| compound | symmetry | system | functional | remark | theoretical Eg [eV] |
|---|---|---|---|---|---|
| AgHgSBr | #51 | - | DD-r2SCANH with spin-orbit coupling | - | 2.83 |
| Ba2PrRuO6 | #139 | - | DFT-PBEsol | - | 0.00 |
| BeSnSb2 | I-42d | - | hybrid DFT (HSE06) | - | 0.56 |
| Pt3Al | #187 | - | HISS | - | 0.00 |
| ordered Ga0.5Al0.5N | #156 | - | rev-vdW-DF2 | - | 2.77 |
| CsNdMo2O8 | #164 | - | DFT (r2SCAN) | 4f levels left out | 4.51 |
| Ag4SiSe4 | I-4 | - | DD-RSH-CAM with spin-orbit coupling | - | 1.38 |
| Al4Pu4O11 | Pm | - | r2SCAN+U | - | 0.43 |
| NiAu2Cu | #47 | - | hybrid DFT (HSE06) | - | 0.00 |
| KBa4B3N6 | #229 | - | hybrid DFT (HSE06) | - | 3.08 |
| Ag2SiSe3 | #14 | -3.6% uniaxial strain along [010] | PBEsol+D3(BJ) | - | 0.62 |
| InAl4N2P3 | R3m | +2% biaxial strain in the (0001) plane | GW (G₀W₀@r2SCAN) | - | 1.02 |
| CuCoRhF6 | #149 | spins up-up-down | CAM-B3LYP | doubtful: the run may have ended in a false, metastable or unconverged electronic or spin state | 4.48 |
| TlSbF4 | C2 | - | hybrid DFT (HSE06) | - | 5.13 |
| YAgO2 | #194 | at 4 GPa | hybrid DFT (HSE06) | - | 3.95 |
| Al8SbAs7 | F-43m | - | hybrid DFT (HSE06) | - | 1.65 |